Within phonons alone in r2SCAN, at 300 K, Ti6Ge5 (Ibam) is found to have a r2SCAN electron mean free path at 300 K, including any spin-orbit correction of 1.5 nm and an intrinsic (phonon-limited) resistivity ρ_e-ph at T = 300 K (r²SCAN plus SOC correction, if any) of 173.48 μΩ-cm.
TiV3Zn2C2 (No. 156) was studied in phonons alone in r2SCAN, at 300 K, where its r2SCAN electron mean free path at 300 K, including any spin-orbit correction equals 2.6 nm and its resistivity due to electron-phonon scattering at 300 K equals 84.66 μΩ-cm.
Within phonons alone in r2SCAN, at 300 K, YNiC2 (No. 38) is found to have a r2SCAN electron mean free path at 300 K, including any spin-orbit correction of 4.6 nm and a resistivity due to electron-phonon scattering at 300 K of 62.51 μΩ-cm.
Within the Boltzmann equation for a metal (on r2SCAN's electron-phonon coupling, with PBEsol's spin-orbit correction), Hf4N5 (I4/m) is found to have a r2SCAN electron mean free path at 300 K, including any spin-orbit correction of 4.5 nm, a resistivity due to electron-phonon scattering at 300 K of 59.64 μΩ-cm, a r2SCAN resistivity of a square wire of width 8 nm at 300 K, including any spin-orbit correction of 68.9 μΩ-cm, a Drude relaxation time at 300 K (r2SCAN, with any spin-orbit correction) of 6.0 fs, a maximum-to-minimum directional resistivity ratio from r2SCAN with any spin-orbit coupling correction of 1.42 and a ρ_ph(300 K) along the best-conducting direction (r2SCAN, SOC-corrected where applicable) of 47.78 μΩ-cm.